Calculated properties

At the r2SCAN meta-GGA level, Al1 Co1 Ni1 V1 [F4̄3m, cubic] shows an electron occupation of the 3p subshell per aluminum atom of 2.7 and an Al 3p-band center vs. EF (occupied states) of -3.88 eV.
At the r2SCAN meta-GGA level, GdAl [Pbcm] shows an electron occupation of the 5d subshell per gadolinium atom of 2.2, a Gd 5d-band center vs. EF (occupied states) of -1.61 eV, an electron occupation of the 4f subshell per gadolinium atom of 7.0, a Gd 4f-band center vs. EF (occupied states) of -5.35 eV, an electron occupation of the 3p subshell per aluminum atom of 2.3 and an Al 3p-band center vs. EF (occupied states) of -2.21 eV.
According to r2SCAN meta-GGA, Ir3Zn5 [I4/mmm] has an electron occupation of the 5d subshell per iridium atom of 8.5, an Ir 5d-band center vs. EF (occupied states) of -2.57 eV, an electron occupation of the 3d subshell per zinc atom of 10 and a Zn 3d-band center vs. EF (occupied states) of -7.43 eV.
According to r2SCAN meta-GGA, La1 Si4 Y2 [Immm, orthorhombic] has an electron occupation of the 5d subshell per lanthanum atom of 2.3, a La 5d-band center vs. EF (occupied states) of -2.62 eV, an electron occupation of the 4f subshell per lanthanum atom of 0.2, a La 4f-band center vs. EF (occupied states) of -1.68 eV, an electron occupation of the 4d subshell per yttrium atom of 2.2 and an Y 4d-band center vs. EF (occupied states) of -2.12 eV.
According to r2SCAN meta-GGA, BaNi2Sb2 [C2/m] has an electron occupation of the 5p subshell per barium atom of 6.0, a Ba 5p-band center vs. EF (occupied states) of -13.78 eV, an electron occupation of the 3d subshell per nickel atom of 9.0, a Ni 3d-band center vs. EF (occupied states) of -1.79 eV, an electron occupation of the 5s subshell per antimony atom of 1.7 and a Sb 5s-band center vs. EF (occupied states) of -9.78 eV.
According to r2SCAN meta-GGA, YSc2In [I-4m2] has an electron occupation of the 5p subshell per indium atom of 2.7 and an In 5p-band center vs. EF (occupied states) of -1.82 eV.
At the r2SCAN meta-GGA level, B1 Ca1 Co1 N1 [P4/nmm, tetragonal] shows an electron occupation of the 3d subshell per cobalt atom of 7.8, a Co 3d-band center vs. EF (occupied states) of -2.39 eV, an electron occupation of the 2p subshell per boron atom of 2.3, a B 2p-band center vs. EF (occupied states) of -4.54 eV, an electron occupation of the 2p subshell per nitrogen atom of 4.4 and a N 2p-band center vs. EF (occupied states) of -3.83 eV.
At the r2SCAN meta-GGA level, La3 N3 Pd2 Si2 [I4/mmm, tetragonal] shows an electron occupation of the 3p subshell per silicon atom of 2.3, a Si 3p-band center vs. EF (occupied states) of -4.23 eV, an electron occupation of the 2p subshell per nitrogen atom of 4.0 and a N 2p-band center vs. EF (occupied states) of -3.37 eV.
At the r2SCAN meta-GGA level, Ni2 Pt1 Zn3 Zr3 [P6̄2m, hexagonal] shows an electron occupation of the 4d subshell per zirconium atom of 3.3, a Zr 4d-band center vs. EF (occupied states) of -2.23 eV, an electron occupation of the 3d subshell per nickel atom of 8.8, a Ni 3d-band center vs. EF (occupied states) of -2.26 eV, an electron occupation of the 5d subshell per platinum atom of 9.2 and a Pt 5d-band center vs. EF (occupied states) of -3.72 eV.
At the r2SCAN meta-GGA level, As1 Ba1 H2 Sc1 [Cmcm, orthorhombic] shows an electron occupation of the 4p subshell per arsenic atom of 4.4, a band center ε_4p − E_VBM of occupied As states of -2.13 eV, an electron occupation of the 1s subshell per hydrogen atom of 1.5 and a band center ε_1s − E_VBM of occupied H states of -3.66 eV.
According to r2SCAN meta-GGA, Am2 O7 Zr2 [Fd3̄m, cubic] has an electron occupation of the 2p subshell per oxygen atom of 4.9 and a band center ε_2p − E_VBM of occupied O states of -4.09 eV.
According to r2SCAN+U, F6 Mg1 Mn2 [P4₂/mnm, tetragonal] has an electron occupation of the 3d subshell per manganese atom of 5.1, a band center ε_3d − E_VBM of occupied Mn states of -1.71 eV, an electron occupation of the 2p subshell per fluorine atom of 5.8 and a band center ε_2p − E_VBM of occupied F states of -4.44 eV.
According to r2SCAN meta-GGA, Cu4 In1 Pd7 [P1̄, triclinic] has an electron occupation of the 4d subshell per palladium atom of 9.4, a Pd 4d-band center vs. EF (occupied states) of -2.65 eV, an electron occupation of the 3d subshell per copper atom of 9.8, a Cu 3d-band center vs. EF (occupied states) of -2.21 eV, an electron occupation of the 5s subshell per indium atom of 1.1 and an In 5s-band center vs. EF (occupied states) of -6.64 eV.
At the r2SCAN meta-GGA level, SrLaPdAu [Amm2] shows an electron occupation of the 5d subshell per gold atom of 9.7 and an Au 5d-band center vs. EF (occupied states) of -4.94 eV.
At the r2SCAN meta-GGA level, C3 Ti2 Zr2 [C2/m, monoclinic] shows an electron occupation of the 4d subshell per zirconium atom of 2.8, an electron occupation of the 3d subshell per titanium atom of 2.7, a Ti 3d-band center vs. EF (occupied states) of -2.32 eV, an electron occupation of the 2p subshell per carbon atom of 3.4 and a C 2p-band center vs. EF (occupied states) of -3.01 eV.
According to r2SCAN meta-GGA, Ga4 Yb1 [I4/mmm, tetragonal] has an electron occupation of the 4p subshell per gallium atom of 2.1 and a Ga 4p-band center vs. EF (occupied states) of -4.01 eV.
According to r2SCAN meta-GGA, Ga1 Hf4 S8 [R3̄m, rhombohedral] has an electron occupation of the 4s subshell per gallium atom of 1.9, a Ga 4s-band center vs. EF (occupied states) of -4.55 eV, an electron occupation of the 4p subshell per gallium atom of 1.0, an electron occupation of the 5d subshell per hafnium atom of 2.7, an electron occupation of the 3p subshell per sulfur atom of 4.6 and a S 3p-band center vs. EF (occupied states) of -4.20 eV.
At the r2SCAN meta-GGA level, Ga4 Pd3 Pt1 Y2 [P4̄m2, tetragonal] shows an electron occupation of the 4s subshell per gallium atom of 1.1, a Ga 4s-band center vs. EF (occupied states) of -6.87 eV, an electron occupation of the 4p subshell per gallium atom of 2.3 and a Ga 4p-band center vs. EF (occupied states) of -3.13 eV.
At the r2SCAN meta-GGA level, Eu2B5O9(OH)·H2O [P1] shows an electron occupation of the 2p subshell per boron atom of 0.9, a band center ε_2p − E_VBM of occupied B states of -9.83 eV, an electron occupation of the 2p subshell per oxygen atom of 4.5 and a band center ε_2p − E_VBM of occupied O states of -7.51 eV.
According to r2SCAN+rVV10, C₆H₉CdCl₂N₃S [P1̄, triclinic] has an electron occupation of the 4d subshell per cadmium atom of 10, a band center ε_4d − E_VBM of occupied Cd states of -6.62 eV, an electron occupation of the 2p subshell per carbon atom of 2.7, a band center ε_2p − E_VBM of occupied C states of -4.60 eV, an electron occupation of the 2p subshell per nitrogen atom of 3.5 and a band center ε_2p − E_VBM of occupied N states of -5.28 eV.
According to r2SCAN meta-GGA, Co4 Hf1 Sn1 [F4̄3m, cubic] has an electron occupation of the 5p subshell per tin atom of 3.2 and a Sn 5p-band center vs. EF (occupied states) of -4.30 eV.
According to r2SCAN meta-GGA, Ag2MgGaF7 [Imma] has an electron occupation of the 2p subshell per fluorine atom of 5.7 and a band center ε_2p − E_VBM of occupied F states of -4.06 eV.
At the r2SCAN+rVV10 level, K3 Pm2 S6 Tb1 [C2/m, monoclinic] shows an electron occupation of the 3p subshell per potassium atom of 6.0, a band center ε_3p − E_VBM of occupied K states of -12.63 eV, an electron occupation of the 5d subshell per promethium atom of 1.8, an electron occupation of the 5d subshell per terbium atom of 1.8, an electron occupation of the 3p subshell per sulfur atom of 4.9 and a band center ε_3p − E_VBM of occupied S states of -1.33 eV.
At the r2SCAN+rVV10 level, Ag1 Cl6 H1 Pb2 [P2₁/c, monoclinic] shows an electron occupation of the 4d subshell per silver atom of 9.9, a band center ε_4d − E_VBM of occupied Ag states of -1.67 eV, an electron occupation of the 6s subshell per lead atom of 2.0, a band center ε_6s − E_VBM of occupied Pb states of -6.42 eV, an electron occupation of the 6p subshell per lead atom of 1.2 and an electron occupation of the 1s subshell per hydrogen atom of 0.5.